BN (boron nitride) [P-6m2, hexagonal]
functional: optPBE-vdW
unit cell volume (4 atoms): 36.93 Å³
volume per atom: 9.233 Å³

CaCuPtSi2 [I-4m2]
functional: HSEsol
unit cell volume (Z = 2): 164.6 Å³
volume per atom: 16.46 Å³

ScMo2N3 [P3_1, trigonal]
functional: r2SCAN
conventional cell volume: 375.5 Å³
number of atoms in the cell: 36

PdRhF6 [R-3]
functional: r2SCAN
volume of the conventional unit cell (hexagonal axes, 24 atoms): 293.8 Å³
volume per atom: 12.24 Å³